Computed values

## AlTiFe2 in No. 123
DFT-r2SCAN results
energy above the convex hull: 89 meV atom⁻¹
cohesive energy per atom: 4.62 eV/atom
total DOS at the Fermi energy: 0.52 per eV per atom
unenhanced Sommerfeld coefficient γ: 4.88 mJ/(mol K²)
density ρ: 5.91 g/cc

## HfPd5 in Cmmm
r2SCAN, harmonic, at constant volume results
harmonic heat capacity at 298 K by r2SCAN: 144.0 J/(mol K)

## brownmillerite-type Cr2Ca2O5
r2SCAN+U results
vibrational contribution to the entropy at 50 K: 7.2 J/(mol K)
vibrational contribution to the entropy at 100 K: 37.8 J/(mol K)
vibrational contribution to the entropy at 200 K: 110.7 J/(mol K)
vibrational contribution to the entropy at 298 K: 173.7 J/(mol K)
vibrational contribution to the entropy at 600 K: 310.5 J/(mol K)
vibrational contribution to the entropy at 1000 K: 420.3 J/(mol K)

## Y3Al3Cr2O12 in Ia-3d
r2SCAN+U results
molar heat capacity at constant volume at 50 K: 26 J/(mol K)
molar heat capacity at constant volume at 100 K: 108 J/(mol K)
molar heat capacity at constant volume at 200 K: 264 J/(mol K)
molar heat capacity at constant volume at 298 K: 354 J/(mol K)
molar heat capacity at constant volume at 600 K: 452 J/(mol K)
molar heat capacity at constant volume at 1000 K: 482 J/(mol K)

## BiZr in No. 63
DFT-r2SCAN results
energy above the convex hull: 0.0 meV atom⁻¹
cohesive energy per atom: 4.46 eV/atom
total DOS at the Fermi energy: 0.62 per eV per atom
unenhanced Sommerfeld coefficient γ: 2.94 mJ/(mol K²)
density ρ: 9.82 g/cc
DFT+SOC formation energy: -0.447 eV/atom

## Y2ZrRu3 in Cmmm
DFT-r2SCAN results
energy above the convex hull: 19 meV atom⁻¹
cohesive energy per atom: 5.92 eV/atom
total DOS at the Fermi energy: 0.50 per eV per atom
unenhanced Sommerfeld coefficient γ: 7.02 mJ/(mol K²)
density ρ: 8.46 g/cc

## PdCu4Ni2 in P-1
PBEsol+DMFT results
Sommerfeld coefficient γ: 18.053 mJ/(mol K²)

## Sc3CoSn2 in Pnma
DFT-r2SCAN results
energy above the convex hull: 55 meV atom⁻¹
cohesive energy per atom: 4.46 eV/atom
total DOS at the Fermi energy: 0.41 per eV per atom
unenhanced Sommerfeld coefficient γ: 5.76 mJ/(mol K²)
density ρ: 5.65 g/cc
DFT+SOC formation energy: -0.570 eV/atom

## GaNiCoHf in No. 216, (1 1 0) facet, 6.3 Å thick layer
PBEsol+DMFT results
Sommerfeld coefficient γ: 10.216 mJ/(mol K²)

## ordered NiGe0.5Si0.5 in No. 31
DFT-r2SCAN results
energy above the convex hull: 36 meV atom⁻¹
cohesive energy per atom: 4.82 eV/atom
total DOS at the Fermi energy: 0.27 per eV per atom
unenhanced Sommerfeld coefficient γ: 1.26 mJ/(mol K²)
density ρ: 7.19 g/cc

## CuLaCa in No. 107
r2SCAN+rVV10 results
energy above the convex hull: 86 meV atom⁻¹
cohesive energy per atom: 3.54 eV/atom
total DOS at the Fermi energy: 0.98 per eV per atom
unenhanced Sommerfeld coefficient γ: 6.90 mJ/(mol K²)
density ρ: 4.67 g/cc

## NbGeP in No. 129
PBEsol+DMFT results
Sommerfeld coefficient γ: 2.307 mJ/(mol K²)

## GaRhGe in No. 46
DFT-r2SCAN results
energy above the convex hull: 132 meV atom⁻¹
cohesive energy per atom: 4.42 eV/atom
total DOS at the Fermi energy: 0.41 per eV per atom
unenhanced Sommerfeld coefficient γ: 2.88 mJ/(mol K²)
density ρ: 8.68 g/cc

## K2TaNbO6 in R3m
DFT-r2SCAN results
softest optical mode frequency at q = 0 (negative if unstable): 146.8 cm-1
mean linear thermal expansivity at 300 K: 2.744 ppm/°C
overall Grueneisen parameter (T = 300 K): 0.469
heat capacity Cp at 300 K: 199.8 J/(mol K)
S(298.15 K): 205.1 J/(mol K)

## tremolite Ca2Mg5Si8O24H2
DFT-r2SCAN results
vibrational contribution to the entropy at 50 K: 16 J/(mol K)
vibrational contribution to the entropy at 100 K: 94 J/(mol K)
vibrational contribution to the entropy at 200 K: 324 J/(mol K)
vibrational contribution to the entropy at 298 K: 545 J/(mol K)
vibrational contribution to the entropy at 600 K: 1086 J/(mol K)
vibrational contribution to the entropy at 1000 K: 1558 J/(mol K)
observed: standard entropy 550 J/(mol K) (tremolite, 298 K)

## AlInScY in No. 99
DFT-r2SCAN results
energy above the convex hull: 70 meV atom⁻¹
cohesive energy per atom: 4.02 eV/atom
total DOS at the Fermi energy: 0.45 per eV per atom
unenhanced Sommerfeld coefficient γ: 4.24 mJ/(mol K²)
density ρ: 5.01 g/cc